With r2SCAN+U, we obtain for FeAsO4 [P-1] an average Bader charge of Fe of 1.98 e, an average Bader charge of As of 2.88 e and an average Bader charge of O of -1.21 e.

Calculations on ScMn2Pt3 [C2/m] with r2SCAN meta-GGA yield a N(E_F) with SOC of 0.26 per eV per atom and a cohesive energy E_c including the spin-orbit interaction of 5.20 eV atom⁻¹.

With r2SCAN meta-GGA, we obtain for YReB4 [Pbam] a CIELAB lightness L* of 72, an a* value of -1, a CIE b* of 2 and a chroma (C*_ab) of 2.

With PET-MAD-S 1.6+D3(BJ) (machine-learned potential), we obtain for LaH2I [P-3m1] (+5.4% shear strain between [11-20] and [0001]) a softest optical mode frequency at q = 0 (negative if unstable) of 31.96 cm-1.